{"formula": "low-temperature Ni₃Sn₂", "xc": "r²SCAN", "unit cell volume (20 atoms) [Å³]": 297.0, "volume per atom [Å³]": 14.85}
{"formula": "InGa₂", "sg": "No. 139", "xc": "WC", "unit cell volume [Å³]": 123.6, "number of formula units Z": 2, "volume per atom [Å³]": 20.60}
{"formula": "Y3FeCo8", "sg": "R-3m", "xc": "r²SCAN", "unit cell volume (hexagonal axes) [Å³]": 531.0, "number of formula units Z": 3, "volume per atom [Å³]": 14.75}
{"formula": "scandium oxysulphide", "sg": "No. 164", "xc": "vdW-DF-cx", "unit cell volume [Å³]": 66.90, "number of atoms in the cell": 5}
{"formula": "TiPdCuIn", "sg": "No. 216", "xc": "r²SCAN", "unit cell volume [Å³]": 251.2, "number of formula units Z": 4, "volume per atom [Å³]": 15.70}
{"formula": "MgTaC₂", "sg": "No. 166", "xc": "r²SCAN", "unit cell volume (hexagonal axes) [Å³]": 138.8, "number of formula units Z": 3}
{"formula": "Li3SnSb3Te7", "sg": "R3", "xc": "r²SCAN", "unit cell volume (hexagonal axes) [Å³]": 1241, "number of atoms in the cell": 42}
{"formula": "Rb₂MnGeS₄", "sg": "No. 121", "xc": "r²SCAN", "unit cell volume [Å³]": 414.1, "number of atoms in the cell": 16}
{"formula": "PtNi₃S₆", "sg": "No. 146", "xc": "r²SCAN", "unit cell volume (hexagonal axes, 30 atoms) [Å³]": 464.8}
{"formula": "Cd₄STe₃", "sg": "No. 156", "xc": "Hartree-Fock", "unit cell volume [Å³]": 285.0, "number of formula units Z": 1}
{"formula": "Zr₃Zn", "sg": "No. 223", "xc": "r²SCAN", "unit cell volume [Å³]": 165.0, "number of formula units Z": 2}
{"formula": "GeSi₂", "sg": "No. 53", "xc": "HSE06", "unit cell volume [Å³]": 250.9, "number of atoms in the cell": 12}
{"formula": "Li₂In₂SiS₆", "sg": "No. 9", "xc": "HSE06+D3", "unit cell volume (Z = 4) [Å³]": 912.6}
{"formula": "CrNbSe₄", "sg": "No. 187", "xc": "rev-vdW-DF2", "remark": "doubtful", "unit cell volume (Z = 1) [Å³]": 121.9, "volume per atom [Å³]": 20.32}
{"formula": "Ti₃Ta₆C₇Br₂", "sg": "No. 156", "xc": "r2SCAN+rVV10", "unit cell volume [Å³]": 232.4, "number of atoms in the cell": 18, "volume per atom [Å³]": 12.91}
{"formula": "InAl₂P₃", "sg": "No. 156", "xc": "MACE-MPA-0 (machine-learned potential)", "unit cell volume [Å³]": 135.3, "number of atoms in the cell": 6, "volume per atom [Å³]": 22.55}